First-principles data

formula & symmetry & system & method & remark & result \\
\hline
Ba$_{2}$GaNbO$_{6}$ & Fm$\bar{3}$m & dysprosium-for-barium substitution, defect formation energy minimized over growth conditions & r2SCAN with HSE06 band edges & further charges may be stable & E$_{f}$(q = +1, E$_{F}$ = E$_{VBM}$) -1.69 eV; E$_{f}$(q = 0, E$_{F}$ = E$_{VBM}$) 2.33 eV \\
I-42d MgSiAs2(101) on F-43m ZnSe(110) & - & - & r2SCAN+rVV10 with HSE06 band edges & - & ΔE$_{v}$ (MgSiAs$_{2}$ relative to ZnSe) 1.01 eV; ΔE$_{c}$ (MgSiAs$_{2}$ relative to ZnSe) 0.43 eV \\
Cu(001) on KBr(001) (rock salt structure) & - & - & r2SCAN+rVV10 & this method failed a lab check: a work of adhesion's change between two substrates & separation work 0.44 J/m^2; work of adhesion (capped at twice the metal surface energy) 0.44 J/m^2; Young's contact angle 141 ° \\
RbTlHgBr$_{4}$ & P2$_{1}$/m & - & r2SCAN+rVV10 & - & Rb 4p orbital occupancy per atom 6.0; Rb 4p-band center vs. VBM (occupied states) -9.36 eV; Tl 6s orbital occupancy per atom 2.0; Tl 6s-band center vs. VBM (occupied states) -3.21 eV; Tl 6p orbital occupancy per atom 0.8; Hg 5d orbital occupancy per atom 10 \\
Tl$_{3}$LaTb$_{2}$Se$_{6}$ & C2/m & - & r2SCAN+rVV10 & - & formation energy per atom -1.62 eV/atom \\
dehydroxylated pyrophyllite (Al$_{2}$Si$_{4}$O$_{11}$) & P$\bar{1}$ & freestanding sheet, 1-layer slab & vdW-DF-C09 & - & surface electron affinity 2.24 eV \\
BaZn$_{3}$V$_{2}$O$_{8}$(OH)$_{2}$ & R$\bar{3}$m & - & r²SCAN & has imaginary modes; without LO-TO splitting & highest optical phonon frequency at Γ 3034 1/cm \\
MnP-type ZrTe & - & evaluated at temperature T = 300 K & r²SCAN & metallic, and in good metals electrons carry most of the heat; the lattice part leaves out scattering by electrons, so may be too high & electronic thermal conductivity LσT at 300 K (Wiedemann–Franz) 9.1 W/(m·K); κ$_{L}$ along a in a single 100 nm grain 6.0 W/(m·K); single-grain lattice thermal conductivity κ$_{l}$ (b axis, 100 nm grain) 4.7 W/(m·K); single-grain lattice thermal conductivity κ$_{l}$ (c axis, 100 nm grain) 3.9 W/(m·K) \\